{"formula": "ZrCl₄", "sg": "P2/c", "xc": "PET-OMATPES (a learned potential that was trained on r2SCAN), at its own relaxed structure and not DFT's", "cell volume V (10 atoms) [Å³]": 295.8}
{"formula": "SnSe₂", "sg": "I4̄2d", "xc": "DFT-LDA", "remark": "doubtful: it relaxed to a cell whose proportions differ from the given one's by over 8%", "cell volume V (12 atoms) [Å³]": 340.1, "volume per atom [Å³]": 28.35}
{"formula": "V₂CoNi₂Si₄", "sg": "P3m1", "xc": "DFT (PBEsol)", "cell volume V (9 atoms) [Å³]": 118.9, "volume per atom [Å³]": 13.22}
{"formula": "Ta₃Mo₂", "sg": "R3̄m", "xc": "HISS", "cell volume V (hexagonal axes, Z = 3) [Å³]": 252.1}
{"formula": "La₂ZnSi", "sg": "Fm3̄m", "xc": "DFT (r2SCAN)", "cell volume V (16 atoms) [Å³]": 412.6}
{"formula": "Ru₂GeSi", "sg": "P2₁", "xc": "WC", "cell volume V [Å³]": 108.9, "number of formula units Z": 2}
{"formula": "SrCeInBr₆", "sg": "P3̄1c", "xc": "r2SCAN+U", "cell volume V [Å³]": 717.8, "number of atoms in the cell": 18}
{"formula": "fluorite-type CuAl2", "sg": "Fm-3m", "xc": "BEEF-vdW", "cell volume V (Z = 4) [Å³]": 195.0}
{"formula": "SrVFeP₂", "sg": "I4̄m2", "xc": "PET-OMat-S (machine-learned potential)", "cell volume V (10 atoms) [Å³]": 178.3}
{"formula": "AlTiBO₅", "sg": "P2₁/c", "xc": "r2SCAN+U", "cell volume V (32 atoms) [Å³]": 291.2}
{"formula": "Sr₄Ag", "sg": "I4/m", "xc": "DFT (r2SCAN)", "cell volume V [Å³]": 449.7, "number of atoms in the cell": 10}
{"formula": "Y₂Ir₃GaSi₄", "sg": "P4̄m2", "xc": "DFT (r2SCAN)", "cell volume V (10 atoms) [Å³]": 168.4}
{"formula": "LiBF₄", "sg": "Cmcm", "xc": "r2SCAN+rVV10", "cell volume V [Å³]": 232.3, "number of formula units Z": 4}
{"formula": "N", "sg": "R3̄c", "xc": "rev-vdW-DF2", "cell volume V (hexagonal axes, 48 atoms) [Å³]": 978.7}
{"formula": "LiAg2NbSe4", "sg": "P-42m", "xc": "PET-OMat-S (machine-learned potential)", "cell volume V (8 atoms) [Å³]": 243.9}
{"formula": "GaOF", "sg": "Pna2₁", "xc": "r2SCAN+D4", "cell volume V [Å³]": 120.5, "number of atoms in the cell": 12, "volume per atom [Å³]": 10.04}
{"formula": "ZrSn₆", "sg": "Fm3̄m", "xc": "AM05", "cell volume V (28 atoms) [Å³]": 730.6}
{"formula": "YTh3C4", "sg": "R-3m", "xc": "DFT (r2SCAN)", "cell volume V (hexagonal axes) [Å³]": 443.3, "number of atoms in the cell": 24}
{"formula": "LaBr₂I", "sg": "R3̄m", "xc": "HSE06+D3(BJ)", "cell volume V (hexagonal axes) [Å³]": 766.7, "number of atoms in the cell": 24, "volume per atom [Å³]": 31.95}
{"formula": "Sn2Pb2SSe3", "sg": "P3m1", "xc": "DFT (r2SCAN)", "cell volume V [Å³]": 276.7, "number of atoms in the cell": 8, "volume per atom [Å³]": 34.59}
{"formula": "Au₃PSe₄", "sg": "Pmn2₁", "xc": "PET-MAD-S 1.6 (machine-learned potential)", "cell volume V (Z = 2) [Å³]": 389.8}
{"formula": "Sr2IrH5", "sg": "I4mm", "xc": "SOGGA", "cell volume V (16 atoms) [Å³]": 214.5}
{"formula": "Rh₇Si", "sg": "Pmm2", "xc": "GFN1-xTB (tight binding)", "cell volume V [Å³]": 114.0, "number of atoms in the cell": 8, "volume per atom [Å³]": 14.25}
{"formula": "NiCu₂", "sg": "I4/mmm", "xc": "HSEsol", "cell volume V (6 atoms) [Å³]": 65.55, "volume per atom [Å³]": 10.92}
{"formula": "BiNiO₃", "sg": "R3m", "xc": "CHGNet 0.3.0 (machine-learned potential)", "cell volume V (hexagonal axes) [Å³]": 183.8, "number of formula units Z": 3}
{"formula": "Zr₂CdN", "sg": "Cmcm", "xc": "PET-OMat-S (machine-learned potential)", "cell volume V (16 atoms) [Å³]": 274.7, "volume per atom [Å³]": 17.17}
{"formula": "HgCd₂STe₂", "sg": "Cm", "xc": "SCAN+rVV10", "cell volume V (Z = 2) [Å³]": 370.2}
{"formula": "Cs₂RbAsF₆", "sg": "Fm3̄m", "xc": "DFT (PBEsol)", "cell volume V (40 atoms) [Å³]": 827.4, "volume per atom [Å³]": 20.69}
{"formula": "Li₃PS₄", "sg": "I4̄2m", "xc": "DFT (PBEsol)", "cell volume V [Å³]": 306.4, "number of formula units Z": 2, "volume per atom [Å³]": 19.15}
{"formula": "chalcopyrite ZnSnP2", "sg": "I-42d", "xc": "DFT-LDA", "cell volume V (16 atoms) [Å³]": 351.5}
{"formula": "K₄ReN₃", "sg": "C2/c", "xc": "DFT (r2SCAN)", "cell volume V [Å³]": 722.9, "number of formula units Z": 4}
{"formula": "B2 ScAl", "sg": "Pm-3m", "xc": "DFT (r2SCAN)", "cell volume V [Å³]": 38.28, "number of formula units Z": 1}